Simulation summary

formula; symmetry; functional; remark; magnetic moment [μB per formula unit]
monoclinic Cs2CuAgCrTe4; Cm; r²SCAN+rVV10; another spin order may be lower; 2.77
monoclinic LiAgInF5; C2/c; r²SCAN+rVV10; -; 0.00
hexagonal La2ZrAl3; P63/mmc; r²SCAN; -; 0.00
Cs2Na3InO4; P21/c; r²SCAN; -; 0.00
orthorhombic NiRu3Co4; C222; r²SCAN; another spin order may be lower; 9.80
tetragonal La5Ni8Cu4; I-4m2; r²SCAN; -; 0.00
TiMo2B6; R-3m; r²SCAN; -; 0.00
FeVO4; Cmcm; revTPSS; not the ground state; 5.00
triclinic KFe(NO3)(PO4); P-1; r²SCAN+U; -; 0.00
orthorhombic PbSnSe2; Amm2; vdW-DF3-opt2; -; 0.00
rhombohedral AgHgF3; R3c; r²SCAN; -; 0.00
cubic RhCo3; Pm-3m; GGA-PBEsol; -; 5.51